Calculated properties

We ran r2SCAN on amorphous Sn59In41 oxide (remark: a learned potential made the glass) and found that its static dielectric constant is 14.708.